At the r2SCAN level, cubic Y6Mg23Te (Fm-3m, no. 225) shows a NN Mg–Mg separation of 2.93 Å and a shortest Y–Te bond length of 3.03 Å.